DFT results

C$_{10}$H$_{6}$In$_{2}$F$_{4}$N$_{4}$ (space group C2/m) by r2SCAN+D3(BJ) => volume of the unit cell (Z = 2) 636.1 Å³
TaNbP2 (space group Pc) by DFT-PBEsol => volume of the unit cell 124.0 Å³, number of atoms in the cell 8
Cr$_{8}$Co (space group I4/mmm) by DFT-PBEsol => volume of the unit cell (Z = 2) 199.9 Å³, volume per atom 11.11 Å³
C16H12BrClO2S (space group P-1) by r2SCAN+rVV10 => volume of the unit cell 731.9 Å³, number of atoms in the cell 66
ordered Mo$_{0.5}$W$_{0.5}$O$_{3}$ (space group P4mm) by CHGNet 0.3.0 (machine-learned potential) => volume of the unit cell 116.0 Å³, number of atoms in the cell 8, volume per atom 14.50 Å³
MgPb2TeO6 (space group Fm-3m) by PET-OMAD-S (machine-learned potential) => volume of the unit cell (40 atoms) 519.9 Å³
PdNiSi2 (space group P21/m) by DFT-PBE => volume of the unit cell (8 atoms) 109.5 Å³
CaPb5 (space group Cmmm) by DFT-r2SCAN => volume of the unit cell 365.4 Å³, number of atoms in the cell 12, volume per atom 30.45 Å³
In2Al3As5 (space group C2) by r2SCANh => volume of the unit cell 494.6 Å³, number of formula units Z 2
AgZn$_{2}$InPo$_{4}$ (space group I-4) by DFT-r2SCAN => volume of the unit cell 550.1 Å³, number of formula units Z 2
Hg$_{2}$Cd$_{2}$ZnTe$_{5}$ (space group I-4m2) by r2SCAN+rVV10 => volume of the unit cell (20 atoms) 665.6 Å³
FeAs$_{2}$ (space group Pnnm) by DFT-PBEsol => volume of the unit cell (Z = 2) 88.22 Å³
SnPb5Te6 (space group P-31m) by DFT-HSE06 => volume of the unit cell (12 atoms) 417.6 Å³, volume per atom 34.80 Å³
NbGe$_{2}$ (space group Pnma) by r2SCAN+D3(BJ) => volume of the unit cell 201.1 Å³, number of formula units Z 4, volume per atom 16.76 Å³
In5AlSb6 (space group P3m1) by DFT-r2SCAN => volume of the unit cell (12 atoms) 410.3 Å³, volume per atom 34.19 Å³
TbB2 (space group P6/mmm) by AM05 => volume of the unit cell (3 atoms) 35.79 Å³